Simulation summary

hybrid DFT (HSE06) gives LiBa2Sr2Bi3O12 (No. 69) (remark: doubtful: the cell and its end members may not have kept one structure) a mixing enthalpy with respect to Im-3m LiBa4Bi3O12 and Im-3m LiSr4Bi3O12 of 1.405 meV/atom.